{"formula": "trigonal Ba1 Mg1 Pd2 Zn2", "sg": "P-3m1", "xc": "HSE06", "density of states within about 0.2 eV of the Fermi level [states/eV per atom]": 0.335}
{"formula": "D022-ScAl3", "sg": "I4/mmm", "xc": "r2SCAN", "states at the Fermi level per eV per atom of its element (Sc 3d)": 0.90, "states at the Fermi level per eV per atom of its element (Al 3p)": 0.26}
{"formula": "rhombohedral Al2 Se6 Zn3", "sg": "R3", "case": "absolute temperature 300 K", "xc": "r2SCAN", "frequency below which heat is carried (50%) [cm-1]": 35, "frequency below which heat is carried (90%) [cm-1]": 64}
{"formula": "triclinic C18H15N3O", "sg": "P-1", "xc": "r²SCAN+rVV10", "formation energy [eV/atom]": -0.05}